According to r2SCAN meta-GGA, La2O2(SeO4) in C2/c has an E_above_hull of 0.0 meV per atom, a cohesive energy of the solid of 5.63 eV atom⁻¹ and a density of 5.81 g/cm^3.
According to HISS, LaCuN in P4/nmm has a lowest q = 0 optical phonon frequency ν_opt (minus sign if imaginary) of 25.31 cm^-1.
According to r2SCAN meta-GGA, BaAlGeF in P4/nmm (at 600 K) has a cubic force at classical thermal amplitudes (% of harmonic) of 30, a four-phonon share of heat-carrying phonon scattering in per cent of 14 and a percentage contribution of tunneling to thermal conductivity of 5.
At the r2SCAN meta-GGA level, Sc3AgS(110) in Pnma, orthorhombic shows a specific surface energy of 1.26 J m-2.
At the HSE06 hybrid DFT level, a C_{O} center in rhombohedral alite (Ca3SiO5) (9b (0.12, 0.88, 0.46)) (remark: The perfect crystal gains by a distortion that a defect or a carrier set off in another calculation, so it is probably unstable at 0 K, and these numbers are for the undistorted form) shows an ε(2-/-) − Ev of 3.79 eV and an Ec − ε(2-/-) of 1.03 eV.
According to r2SCAN shifted to the HSE06 gap, LiTaSe3 in C2, monoclinic has an index of refraction along b at a wavelength of 589 nm of 2.48, a n at 589 nm along the indicatrix axis 8° from the crystallographic c axis of 2.96 and a refractive index n for 589 nm light polarised nearly normal to the b–c plane of 3.61.
At the r2SCAN meta-GGA level, ordered Ta0.75Nb0.25 in Fm-3m, cubic shows a N(EF) with SOC of 1.31 per eV per atom and a cohesive energy per atom with spin-orbit coupling (SOC) of 7.22 eV atom⁻¹.
At the r2SCAN meta-GGA level, Fe2Rh3Pt2 in C2/m, monoclinic (remark: not the ground state) shows a density of 13.75 g/cm^3, a mean NN distance of 2.639 Å, a unit cell dimension a of 8.468 Å, a b of 3.835 Å, a c-axis length of 6.122 Å and a lattice parameter β (conventional cell) of 99.95 °.
At the r2SCAN meta-GGA level, Ba2Mg6ZnGa in R-3m, rhombohedral shows a reflectivity (450 nm) of 64 %, a reflectivity (550 nm) of 67 %, a reflectivity (633 nm) of 66 % and a reflectivity (650 nm) of 66 %.
At the r2SCAN meta-GGA level, MgPdP in P-62m, hexagonal shows a hyperbolic bandwidth of 0.00 eV and a mean imaginary part of the interband dielectric function from 800 to 2500 nm of 23.
At the r2SCAN with HSE06 band edges level, a Ti_{Zn} center in Zn2TiO4 in P4322, tetragonal (Wyckoff position 4a (0, 0.24, 0)) (remark: further charges may be stable) shows a PL band width W(300 K) for hole capture by the +1 state of 0.62 eV.
At the HSE06 with spin–orbit coupling level, valence-band holes in La2CuSbS5 in Ima2, orthorhombic shows a Seebeck coefficient at room temperature and a carrier concentration of 1e+18 cm⁻³ of 596 μV K⁻¹, a Seebeck coefficient at room temperature and a carrier concentration of 1e+19 cm⁻³ of 400 μV K⁻¹, a Seebeck coefficient at room temperature and a carrier concentration of 1e+20 cm⁻³ of 225 μV K⁻¹ and a Seebeck coefficient at room temperature and a carrier concentration of 1e+21 cm⁻³ of 121 μV K⁻¹.